{"formula": "In2BiSb", "sg": "I-42d", "xc": "r2SCAN+rVV10", "relative energy of the α-NaFeO2-type form [meV per atom]": 95}